Calculated properties

| crystal | space group | theory | result |
|---|---|---|---|
| Ca3Zn2Sn4 | C2/m | r²SCAN | unit cell volume 462.2 Å³; number of atoms in the cell 18 |
| potassium beryllium hydride (K2Be5H12) | Cm, no. 8 | r²SCAN | unit cell volume (38 atoms) 411.5 Å³; volume per atom 10.83 Å³ |
| calcium indium nitride (Ca4In2N) | I4_1/amd, no. 141 | GGA-PBEsol | conventional cell volume 675.9 Å³; number of formula units Z 4 |
| lanthanum yttrium scandium oxide (LaYSc2O6) | P-3m1, no. 164 | MACE-MPA-0+D3(BJ) (machine-learned potential) | unit cell volume (Z = 1) 142.7 Å³; volume per atom 14.27 Å³ |
| Sc-Fe-Pt compound Sc4FePt | C2/c, no. 15 | r²SCAN | unit cell volume (Z = 4) 486.5 Å³; volume per atom 20.27 Å³ |
| CsVBr3 | P63/mmc | r2SCAN+U+rVV10 | conventional cell volume (Z = 2) 309.7 Å³ |
| aluminum carbide (Al13C2) | R-3m, no. 166 | r²SCAN | unit-cell volume (hexagonal axes) 929.7 Å³; number of formula units Z 3 |
| La-Au-In-Ga compound LaAuInGa2 | Imm2, no. 44 | BLYP | unit cell volume 245.2 Å³; number of formula units Z 2 |
| PbBi5 | P-62m | r²SCAN | cell volume (Z = 1) 187.0 Å³ |
| calcium copper platinum oxide (CaCuPt2O6) | Cmmm, no. 65 | r²SCAN | unit-cell volume 231.0 Å³; number of atoms in the cell 20 |
| rock-salt CsF | Fm-3m, no. 225 | rSCAN | unit cell volume (Z = 4) 216.8 Å³; volume per atom 27.10 Å³ |
| NaSnI3 | R3c | r2SCAN+rVV10 | unit-cell volume (hexagonal axes) 1171 Å³; number of atoms in the cell 30; volume per atom 39.04 Å³ |